tetragonal FeTiTaO$_6$(110) (P4$_2$nm, #102), terminated by 3 O over Fe$_2$Ti$_2$Ta$_2$O$_6$, from the bulk band edges
functional: r2SCAN+U
surface ionization energy: 7.62 eV

In4PAsSb2 (P3m1), (11-20) surface, 4.4 Å film
functional: GGA-PBEsol
surface ionization energy: 5.20 eV

trigonal AlSiCN(11$\bar{2}$0) (P3m1, #156), terminated by AlSiCN over AlSiCN, from the bulk band edges
functional: r²SCAN
surface ionization energy: 5.78 eV

monoclinic ZnRhF$_5$(110) (C2/c, #15), terminated by Zn over F, from the bulk band edges
functional: r²SCAN
surface ionization energy: 7.76 eV

cubic antiperovskite Ba$_3$SbN(110) (Pm$\bar{3}$m, #221)
functional: r²SCAN
surface ionization energy: 1.48 eV

spinel Y$_2$CdS$_4$(110) (Fd$\bar{3}$m, #227), terminated by half a plane of Y over S, from the bulk band edges
functional: r2SCAN+rVV10
surface ionization energy: 5.58 eV

CdHg2SeTe2 (Cmc21), (010) surface, 7.8 Å film
functional: HSE
surface ionization energy: 5.62 eV

LaFe3(BO3)4 (R32), (11-23) surface, ending in 2 O (out of 3 O) over B, half a plane of Fe, O, half a plane of O, Fe, half a plane of B, O (out of LaO), half a plane of O and 3 O, from the bulk band edges
functional: HSE
surface ionization energy: 7.73 eV

Ga4SnO8 (C2/m), (20-1) surface
functional: r²SCAN
surface ionization energy: 8.06 eV

trigonal SrNi$_2$F$_6$(10$\bar{1}$0) (P$\bar{3}$1m, #162), terminated by half a plane of SrF$_2$ over Ni, from the bulk band edges
functional: HSE
surface ionization energy: 7.65 eV

monoclinic Hg$_2$SnS$_2$Br$_2$(100) (P2$_1$/c, #14), terminated by Br over SnS, from the bulk band edges
functional: r2SCAN+rVV10
surface ionization energy: 5.87 eV

monoclinic Ag$_2$Cu$_3$F$_8$(110) (C2/m, #12), d$_{slab}$ = 5.1 Å
functional: GGA-PBEsol
surface ionization energy: 6.16 eV

AgCuIn2Te4 (I-4), (110) surface, ending in Te over AgIn, from the bulk band edges
functional: HSE
surface ionization energy: 5.29 eV

In3SbS6 (P21/m), (010) surface, 5.8 Å film
functional: GGA-PBEsol
surface ionization energy: 5.61 eV

trigonal BaCaAg$_2$As$_2$(0001) (P$\bar{3}$m1, #164), terminated by half a plane of Ba over As, from the bulk band edges
functional: r2SCAN+rVV10
remark: The ionisation energy lies outside the usual range, so it may be wrong
surface ionization energy: 1.42 eV

sarabauite (CaSb$_{10}$O$_{10}$S$_6$), (001) surface plane, terminated by O over S, from the bulk band edges
functional: HSE
surface ionization energy: 6.18 eV

monoclinic Mg$_2$Cd$_2$STe$_3$(010) (Cm, #8), d$_{slab}$ = 4.4 Å
functional: r2SCAN+D4
surface ionization energy: 6.07 eV

Ca3N2 (Ia-3), (110) surface, ending in Ca2N over Ca2N2, from the bulk band edges
functional: r²SCAN
surface ionization energy: 3.07 eV

monoclinic InGa$_2$AlO$_6$(100) (P2$_1$/m, #11)
functional: r²SCAN
surface ionization energy: 7.08 eV

CdZn3S3Se (Cm), (010) surface, 9.8 Å film
functional: MS-PBEl
surface ionization energy: 6.01 eV

rhombohedral YInTeSe(11$\bar{2}$0) (R3m, #160), terminated by YInTeSe over YInTeSe, from the bulk band edges
functional: HSE
surface ionization energy: 3.84 eV

monoclinic Ba$_2$SbSnP(100) (P2$_1$/m, #11), d$_{slab}$ = 22.1 Å
functional: r²SCAN
surface ionization energy: 2.82 eV

monoclinic CuMg$_5$O$_6$(10$\bar{1}$) (C2/m, #12), terminated by O over CuMg$_5$O$_4$, from the bulk band edges
functional: HSE
surface ionization energy: 5.76 eV

Fe2Se3S (Pm), (110) surface, ending in SeS over 2 Fe, from the bulk band edges
functional: r²SCAN
surface ionization energy: 5.00 eV